Calculated properties

Zr3Al3C5 (space group P63/mmc), interstitial Cl; r2SCAN meta-GGA; relaxation volume Ω_rel of an interstitial chlorine atom 134.4 Å3; Δμ_tot of the cell upon incorporation of a single Cl atom 0.00 Bohr magnetons